First-principles data

| compound | space group | functional | result |
|---|---|---|---|
| CdZnO2 | Pna21, No. 33 | r2SCAN | unit cell volume 221.4 Å³; number of formula units Z 4; volume per atom 13.84 Å³ |
| Hf2CN | R-3m | r2SCAN | unit cell volume (hexagonal axes) 144.7 Å³; number of atoms in the cell 12; volume per atom 12.06 Å³ |